Calculated properties

| Formula | Space group | Case | Theory | Remark | Result |
|---|---|---|---|---|---|
| Ca2AsI | R-3m, #166 | - | r2SCAN | - | magnetic moment 0.0 μB per atom |
| K2GeH2 | P-1 | - | r2SCAN | - | smallest principal plasma frequency ħω_p 1.20 eV; ratio of the two largest principal plasma energies (smaller/larger) 0.89; solar absorptance αs (flat surface) 72 %; plasmonic FOM (−Re ε/Im ε) at 555 nm 0.00; spectral reflectance at 555 nm 16 % |
| K3Ag2NiBr9 | P21/m | - | r2SCAN+U+rVV10 | - | number of 4p electrons per bromine atom in filled states 5.5; occupied Br 4p band center relative to the Fermi level -2.03 eV |
| beta-Si3N4 | P63/m | Al on Si's site next to C on Si's site | HSE06 | - | E_bind (positive = bound) for EF at midgap 0.17 eV; E_bind (positive = bound) for neutral defects 0.93 eV |
| Ti2ReB2 | P4/mbm, #127 | mobile holes (h⁺) | r2SCAN + SOC | The undoped crystal's own electrons and holes change the coefficient by 10 μV/K or more up to 10²¹ per cm³ at 300 K, up to 10²¹ at 600 K and up to 10²¹ at 900 K, and the second set's often at heavier doping and lower temperature too. Those values hang on the overlap, and on giving electrons and holes the same relaxation time. r2SCAN can close a real gap. HSE06 gives these bands no gap | thermoelectric power at room temperature and a carrier density of 1e+18 cm⁻³ 3 μV K⁻¹; thermoelectric power at room temperature and a carrier density of 1e+19 cm⁻³ 3 μV K⁻¹; thermoelectric power at room temperature and a carrier density of 1e+20 cm⁻³ 3 μV K⁻¹; thermoelectric power at room temperature and a carrier density of 1e+21 cm⁻³ 5 μV K⁻¹ |
| V6Ga2Al | P-1, #2 | - | r2SCAN | - | elastic tensor component C24 1.4 GPa; elastic tensor component C25 22.4 GPa; elastic tensor component C26 -10.6 GPa; elastic tensor component C34 -10.4 GPa; elastic tensor component C35 -20.8 GPa; elastic tensor component C36 12.9 GPa |
| (H3O)2GeF6·2H2O | P21/c, #14 | - | r2SCAN+rVV10 | - | average Bader volume per Ge atom 5.4 Å³; average Bader volume per O atom 18.9 Å³; average Bader volume per H atom 1.5 Å³; average Bader volume per F atom 14.7 Å³ |
| RuCu7 | Fm-3m | - | HSE06 | doubtful: it includes the strain energy of another functional's geometry | ΔEf 0.2 eV/atom |